CaTaNbIr2 [I-4m2] by r2SCAN meta-GGA → C_abs/V of a small sphere in water (400–700 nm) 13 μm²/μm³, C_abs/V of a small sphere in water (700–1350 nm) 7.5 μm²/μm³
HfSiSe [P4/nmm] by PBEsol + spin-orbit coupling → highest phonon energy ħω_max 49 meV